Computed values

We ran r2SCAN-L on face-centered cubic Zr and found that its volume of the conventional unit cell is 93.44 Å³ and its number of atoms in the cell is 4.
When cubic Co4 Hf1 Zr1 (F4̄3m, #216) is calculated with HSE06, the volume of the conventional unit cell is 315.4 Å³ and the number of formula units Z is 4.
We ran r²SCAN on orthorhombic Bi2 S4 Sn1 (Pnma, #62) and found that its volume of the conventional unit cell is 756.8 Å³ and its number of atoms in the cell is 28.
We ran HSE06 on V5Tl (Cmmm) and found that its volume of the conventional unit cell is 173.4 Å³ and its number of atoms in the cell is 12.
We ran PET-OMat-S (machine-learned potential) on cubic Cu4 Mg1 Zr1 (F4̄3m, #216) and found that its volume of the conventional unit cell (Z = 4) is 350.0 Å³.
We ran MACE-MPA-0 (machine-learned potential) on tetragonal As2 In3 P1 (P4/mmm, #123) and found that its volume of the conventional unit cell is 138.6 Å³, its number of atoms in the cell is 6 and its volume per atom is 23.10 Å³.
When rhombohedral Bi3 Se4 (R3̄m, #166) is calculated with optB86b-vdW, the volume of the conventional unit cell (hexagonal axes) is 608.6 Å³ and the number of atoms in the cell is 21.
When MnP-type IrSi is calculated with PBEsol, the volume of the conventional unit cell is 112.2 Å³ and the number of formula units Z is 4.
When LuW5B4 (Pmmm) is calculated with r²SCAN, the volume of the conventional unit cell is 240.8 Å³ and the number of formula units Z is 2.
When rhombohedral Al2 Co1 Cu2 (R3m, #160) is calculated with EAM (force field), the volume of the conventional unit cell (hexagonal axes) is 204.1 Å³, the number of atoms in the cell is 15 and the volume per atom is 13.60 Å³.
We ran r²SCAN on Sc2In2AlN5 (C2/m) and found that its volume of the conventional unit cell is 227.3 Å³ and its number of formula units Z is 2.
We ran EAM (force field) on monoclinic Al5 Co2 (C2/m, #12) (remark: doubtful: it relaxed to a cell whose proportions differ from the given one's by over 8%) and found that its volume of the conventional unit cell (14 atoms) is 210.1 Å³ and its volume per atom is 15.01 Å³.